Calculated properties

Crystal  Symmetry  Method  Formation enthalpy [eV/atom]
LaAlGeH  P4/nmm  PBEsol  -0.60
Ba3Hf3O6(BO3)2  P-62m, hexagonal  r2SCAN  -3.41